[PBEsol] Rh2PdZn3 [P4/mmm]: lowest zone-center optical phonon frequency (negative if imaginary) = 107.7 cm^-1
[BLYP] KBrF2 [P63/mmc]: lowest zone-center optical phonon frequency (negative if imaginary) = 15.01 cm^-1
[PET-MAD-S 1.6 (machine-learned potential)] B6NP5 [P3m1]: lowest zone-center optical phonon frequency (negative if imaginary) = 132.9 cm^-1
[PET-OMat-S (machine-learned potential)] Al5P3NSb [R3m]: lowest zone-center optical phonon frequency (negative if imaginary) = 49.49 cm^-1
[PBEsol] RbLiSe [P4/nmm]: lowest zone-center optical phonon frequency (negative if imaginary) = 68.37 cm^-1, average κ_L at 300 K = 1.999 W/m-K, κ_L perpendicular to c at 300 K = 2.391 W/m-K, c-axis component of the lattice thermal conductivity tensor at 300 K = 1.214 W/m-K, κ_l,avg (300 K, no isotope scattering) = 2.052 W/m-K
[HSE06] RbSnH [P21/m], on the lattice of KSnH: lowest zone-center optical phonon frequency (negative if imaginary) = 64.87 cm^-1
[HSE12s] LaZrCo2 [P4/mmm]: lowest zone-center optical phonon frequency (negative if imaginary) = 76.22 cm^-1
[EAM (force field)] Co3Cu [P63/mmc]: lowest zone-center optical phonon frequency (negative if imaginary) = 125.1 cm^-1
[PBEsol] CuHg2BS4 [I-4], -0.75% uniaxial strain along [100]: lowest zone-center optical phonon frequency (negative if imaginary) = 34.62 cm^-1
[PBEsol] Cu4AlGaS6 [Cm], under biaxial strain of -1.2% in the (001) plane: lowest zone-center optical phonon frequency (negative if imaginary) = 71.18 cm^-1
[PBEsol] In2AlP2As [I-4m2], under biaxial strain of -0.8% in the (001) plane: lowest zone-center optical phonon frequency (negative if imaginary) = 52.94 cm^-1, average κ_L at 300 K = 18.34 W/m-K, κ_L perpendicular to c at 300 K = 21.09 W/m-K, κ_l,avg (300 K, no isotope scattering) = 18.36 W/m-K
[HSE06] HfCuGe [P63mc], on the lattice of HfCuSn: lowest zone-center optical phonon frequency (negative if imaginary) = 80.73 cm^-1
[PET-OMAD-S (machine-learned potential)] MgCdZn4Te6 [P3m1]: lowest zone-center optical phonon frequency (negative if imaginary) = 21.52 cm^-1, average κ_L at 300 K = 5.387 W/m-K, κ_L perpendicular to c at 300 K = 5.777 W/m-K, c-axis component of the lattice thermal conductivity tensor at 300 K = 4.607 W/m-K, κ_l,avg (300 K, no isotope scattering) = 5.541 W/m-K
[PBEsol] BeAg2TiS4 [I-42m], ε = -3% along [100], all other strain components zero: lowest zone-center optical phonon frequency (negative if imaginary) = 35.84 cm^-1
[MACE-MPA-0 (machine-learned potential)] CuAgGa2S2Se2 [P1]: lowest zone-center optical phonon frequency (negative if imaginary) = 48.70 cm^-1
[HSE06] CoZnSi [P21/m], lattice fixed to that of CoAlSi: lowest zone-center optical phonon frequency (negative if imaginary) = 114.6 cm^-1